Computed values

Crystal; Method; Intrinsic resistivity at 300 K [uOhm cm]
V₂CP MAX phase; DFT-PBEsol; 18.9